1. double perovskite La₂NiPtO₆: r²SCAN+rVV10 total spin moment 0.00 μB per formula unit
2. Cu3Se2 [P-421m]: r2SCAN meta-GGA (remark: the magnetic order is undecided) total spin moment 0.55 μB per formula unit
3. trigonal MnInGaF₆ [P312, trigonal]: r²SCAN+U net moment per formula unit 5.00 μB
4. Nb6Si [P63/mmc]: r2SCAN meta-GGA total spin moment 0.00 μB per formula unit
5. triclinic LiOsCl₆ [P1̄, triclinic]: DFT (PBEsol) total spin moment 0.00 μB per formula unit
6. PtTe2 [P-3m1]: r²SCAN+D4 magnetic moment per formula unit 0.00 μB
7. monoclinic dicalcium magnesium disilicate [C2/c, monoclinic]: r2SCAN meta-GGA net moment 0.00 μB/formula unit
8. monoclinic WTc₃N₄Cl₈ [C2, monoclinic]: r²SCAN+U+rVV10 (remark: the magnetic order is undecided) magnetic moment per formula unit 1.00 μB
9. monoclinic W₄BeB₄ [C2/m, monoclinic]: r2SCAN meta-GGA total magnetic moment 0.00 μB per formula unit
10. monoclinic Mg(OH)₂·H₂O [P2₁, monoclinic]: r²SCAN+rVV10 net magnetic moment 0.00 μB/formula unit
11. orthorhombic germanium selenide [Pmn2₁, orthorhombic]: optB86b-vdW net moment 0.00 μB/formula unit
12. tetragonal BaFe₂ZrO₆ [P4/mmm, tetragonal]: DFT (PBEsol) (remark: doubtful; another spin order may be lower) M_tot per f.u. 4.12 μ_B
13. hexagonal Zr₂PbN [P6₃/mmc, hexagonal]: r2SCAN meta-GGA magnetic moment 0.00 μB/formula unit
14. rhombohedral PtFe [R3̄m, rhombohedral]: revTPSS total moment μ_tot 3.16 μB per formula unit
15. tetragonal Ba₄SbAsO [I4mm, tetragonal]: r²SCAN+rVV10 magnetic moment 0.00 μB/formula unit
16. AlB2-type BaGa₂: r²SCAN+rVV10 magnetic moment 0.00 μB per formula unit
17. rhombohedral NiAgCu₂ [R3̄m, rhombohedral]: DFT (PBEsol) magnetic moment per formula unit 0.15 μB
18. trigonal Ca₂Pt₉B₅ [P3m1, trigonal]: r2SCAN meta-GGA magnetic moment 0.00 μB per formula unit
19. β-beryllium nitride: r²SCAN+rVV10 magnetic moment 0.00 μB per formula unit
20. orthorhombic V₂CrIr₅ [Pbam, orthorhombic]: r2SCAN meta-GGA magnetic moment per formula unit 0.00 μB
21. rhodochrosite (manganese carbonate) [R3̄c, rhombohedral]: DFT (PBEsol) (remark: not the ground state) total spin moment 5.0 μB/formula unit
22. NbNiP [Pnma]: r²SCAN+rVV10 magnetic moment 0.00 μB per formula unit
23. monoclinic CrMnV₂O₇ [C2, monoclinic]: HSE06 hybrid DFT (remark: another spin order may be lower) M_tot per f.u. 9.00 μ_B
24. CuIn2Si2N5 [R-3m]: r2SCAN meta-GGA magnetic moment 0.00 μB per formula unit